{"compound": "tetragonal Y₃Fe₂Zn", "space_group": "P4/mmm", "method": "LDA", "remark": "another spin order may be lower", "total magnetic moment [μB per formula unit]": 1.76}
{"compound": "tetragonal FePt₂In", "space_group": "P4/mmm", "method": "r²SCAN", "remark": "not the ground state", "total magnetic moment [μB per formula unit]": 3.66}
{"compound": "rhombohedral CoAl", "space_group": "R-3m", "method": "GGA-PBEsol", "remark": "another spin order may be lower", "total magnetic moment [μB per formula unit]": 0.61}
{"compound": "Bi17W3O33", "space_group": "P1", "method": "r²SCAN+U", "remark": "the magnetic order is undecided", "total magnetic moment [μB per formula unit]": 1.00}
{"compound": "hexagonal LuRh₃Ge₂", "space_group": "P6/mmm", "method": "r²SCAN", "total magnetic moment [μB per formula unit]": 0.00}
{"compound": "trigonal Ti₉C₆Sb₂", "space_group": "P-31m", "method": "r²SCAN", "total magnetic moment [μB per formula unit]": 0.00}
{"compound": "orthorhombic Cu₈Ag", "space_group": "Immm", "method": "r²SCAN", "total magnetic moment [μB per formula unit]": 0.00}
{"compound": "rhombohedral TiHf₄", "space_group": "R-3m", "method": "PBEsol+SOC", "remark": "doubtful", "total magnetic moment [μB per formula unit]": 0.01}
{"compound": "hexagonal NaCdSb", "space_group": "P6₃mc", "method": "r²SCAN+rVV10", "total magnetic moment [μB per formula unit]": 0.00}
{"compound": "trigonal Li₃TbBi₂", "space_group": "P-3m1", "method": "GGA-PBEsol", "remark": "other calculations of this phase find no net moment", "total magnetic moment [μB per formula unit]": 5.84}
{"compound": "tetragonal GdAu₄C₄", "space_group": "P4₂/nnm", "method": "PBE+U", "remark": "another spin order may be lower", "total magnetic moment [μB per formula unit]": 7.48}
{"compound": "MnFePb4", "space_group": "I422", "method": "r²SCAN", "remark": "another spin order may be lower", "total magnetic moment [μB per formula unit]": 6.27}
{"compound": "AmI4", "space_group": "P-1", "method": "r²SCAN+rVV10", "total magnetic moment [μB per formula unit]": 6.0}
{"compound": "cubic MgNiZn₂", "space_group": "Fm-3m", "method": "r²SCAN", "total magnetic moment [μB per formula unit]": 0.00}
{"compound": "tetragonal AgAuCl₄", "space_group": "P4/mbm", "method": "rev-vdW-DF2", "total magnetic moment [μB per formula unit]": 0.00}
{"compound": "tetragonal SrMnO₃", "space_group": "I4/mcm", "method": "RPBE", "total magnetic moment [μB per formula unit]": 0.00}
{"compound": "cubic MgMn", "space_group": "Pm-3m", "method": "r²SCAN", "total magnetic moment [μB per formula unit]": 0.00}
{"compound": "rhombohedral CuScAsCl", "space_group": "R3m", "method": "vdW-DF", "total magnetic moment [μB per formula unit]": 0.00}
{"compound": "tetragonal Gd₃Mg₂AlSi₂O₁₂", "space_group": "I4₁/acd", "method": "r²SCAN", "remark": "the magnetic order is undecided", "total magnetic moment [μB per formula unit]": 0.00}
{"compound": "NaLiCdTe2", "space_group": "Cmc21", "method": "r²SCAN+rVV10", "total magnetic moment [μB per formula unit]": 0.00}
{"compound": "rhombohedral VAu₃", "space_group": "R-3m", "method": "HSEsol", "remark": "another spin order may be lower", "total magnetic moment [μB per formula unit]": 3.30}
{"compound": "orthorhombic WTeSe", "space_group": "Pnma", "method": "r²SCAN+rVV10", "total magnetic moment [μB per formula unit]": 0.00}
{"compound": "rhombohedral Zr₅Cd₄PbB₈", "space_group": "R3m", "method": "r²SCAN", "total magnetic moment [μB per formula unit]": 0.00}
{"compound": "Nb7Ir2B10", "space_group": "Cmmm", "method": "r²SCAN", "total magnetic moment [μB per formula unit]": 0.00}